Calculations on Au5Al (space group P4/mmm) with r²SCAN yield a unit cell volume (Z = 1) of 103.1 Å³. With r2SCAN+U, we obtain for CaCrMoO4 (space group Pmmn) a conventional cell volume (28 atoms) of 352.0 Å³ and a volume per atom of 12.57 Å³. Calculations on ZrSn2S6 (space group R-3) with LDA yield a cell volume V (hexagonal axes, 27 atoms) of 583.2 Å³ and a volume per atom of 21.60 Å³. With GGA-PBE, we obtain for MoAg (space group Cmmm) a volume of the unit cell of 65.69 Å³ and a number of formula units Z of 2. Calculations on Cs4Fe3RuO8 (space group P-4) with r²SCAN yield a volume of the conventional unit cell (16 atoms) of 302.6 Å³. Calculations on cupric chromate (space group Cmcm) with GGA-PBEsol (remark: doubtful: this method may have relaxed the cell to another structure than the given one) yield a unit cell volume of 277.2 Å³ and a number of atoms in the cell of 24. Calculations on PtNiCuAl2 (space group P3m1) with GGA-PBEsol yield a volume of the conventional unit cell of 71.26 Å³, a number of atoms in the cell of 5 and a volume per atom of 14.25 Å³. With r²SCAN, we obtain for AuRhGeS4 (space group Imma) a unit cell volume of 519.3 Å³ and a number of atoms in the cell of 28. With PET-OMat-S (machine-learned potential), we obtain for Lu2TeS (space group R-3m) a unit cell volume (hexagonal axes, 12 atoms) of 280.7 Å³ and a volume per atom of 23.39 Å³. With r2SCAN0, we obtain for pyrochlore ytterbium dititanate a cell volume (88 atoms) of 989.1 Å³ and a volume per atom of 11.24 Å³. Calculations on trinickel aluminide (space group Fm-3m) with GGA-PBE yield a unit cell volume of 182.3 Å³, a number of atoms in the cell of 16 and a volume per atom of 11.40 Å³. Calculations on RbTlBi2S4 (space group R-3m) with r²SCAN yield a unit cell volume (hexagonal axes) of 674.2 Å³ and a number of atoms in the cell of 24. Calculations on SnSi5 (space group I-4m2) with PET-MAD-S 1.6 (machine-learned potential) yield a volume of the unit cell of 267.9 Å³ and a number of atoms in the cell of 12. With r²SCAN, we obtain for MgSi16O32 (space group P2/m) a cell volume V (Z = 1) of 827.1 Å³. With GGA-PBEsol, we obtain for double perovskite Ba2CaOsO6 a unit cell volume of 572.8 Å³, a number of atoms in the cell of 40 and a volume per atom of 14.32 Å³. Calculations on Pd5In (space group Cmmm) with GGA-PBEsol yield a cell volume V of 182.8 Å³ and a number of formula units Z of 2. With revTPSS, we obtain for MAX-phase V2GaC a unit-cell volume of 93.20 Å³ and a number of formula units Z of 2. Calculations on RbLiO (space group P63/mmc) with HSE06 yield a unit cell volume (Z = 2) of 91.86 Å³. Calculations on BaCa2Sb2 (space group P-3m1) with r2SCAN+rVV10 yield a volume of the conventional unit cell (5 atoms) of 192.5 Å³. With r²SCAN, we obtain for Hf3HgB4 (space group Pmmm) a volume of the conventional unit cell (Z = 1) of 101.0 Å³. With r²SCAN, we obtain for Ca2YCu (space group Cmcm) a volume of the unit cell (16 atoms) of 518.4 Å³. With r2SCAN+rVV10+SOC, we obtain for Hf2ZrNbS8 (space group Pm) a conventional cell volume (Z = 1) of 259.7 Å³ and a volume per atom of 21.64 Å³. Calculations on Pb2BiNbO6 (space group C2/m) with GGA-PBEsol yield a unit cell volume of 296.5 Å³ and a number of atoms in the cell of 20. With r²SCAN, we obtain for barium magnesium rhenium oxide (space group Fm-3m) a cell volume of 528.4 Å³, a number of atoms in the cell of 40 and a volume per atom of 13.21 Å³. With SevenNet-0 (machine-learned potential), we obtain for TiPtO4 (space group I41md) a cell volume of 268.2 Å³ and a number of atoms in the cell of 24. Calculations on La3CuSnS7 (space group P63) with HSE06 yield a unit cell volume of 563.0 Å³ and a number of atoms in the cell of 24. With LDA, we obtain for CsPbBr2Cl (space group P4/mmm) a unit cell volume (5 atoms) of 184.9 Å³. With MS1, we obtain for Ta4GaTe2Se2S4 (space group Imm2) a cell volume (Z = 2) of 595.6 Å³ and a volume per atom of 22.91 Å³. Calculations on SrFePt (space group Imma) with SevenNet-0 (machine-learned potential) yield a volume of the unit cell of 233.3 Å³ and a number of atoms in the cell of 12. With r2SCAN+D3(BJ), we obtain for Si2SSe3 (space group Cm) a cell volume (12 atoms) of 326.5 Å³ and a volume per atom of 27.21 Å³. Calculations on HfGeSi (space group Cmcm) with GGA-PBEsol yield a cell volume of 199.8 Å³ and a number of atoms in the cell of 12. Calculations on Nb4VC2N3 (space group P-6m2) with r²SCAN yield a conventional cell volume of 108.8 Å³, a number of formula units Z of 1 and a volume per atom of 10.88 Å³.